Calculated properties

Cu3Au-type NbIr₃ (110) deposited on hexagonal BN (0001) | r²SCAN+rVV10 (remark: this method failed a lab check: work of separation) | work of separation per unit area 0.793 J m-2